Simulation summary

Calculations on Co1 H5 Zr2 [I4cm] with HSE yield a computed band gap Eg of 0.00 eV.

Calculations on delafossite CuGaO2 [R-3m] with an optimally tuned hybrid (PBE-based) yield a tuned short-range exact-exchange admixture of 26.0 % and a mean-square spread of the Wannier orbital chosen for optimal tuning of 0.97 Å².

Calculations on Os1 P1 Zr1 [P-62m] with r²SCAN yield a crystal density of 11.27 g/cm³, a formation energy with respect to competing phases of 26 meV atom⁻¹, a cohesive energy of the solid of 6.74 eV/atom and a DOS(EF) of 0.67 per eV per atom.

Calculations on Ni1 O6 Rb3 [P-1] with r2SCAN+U yield a computed minimum direct energy gap of 0.73 eV.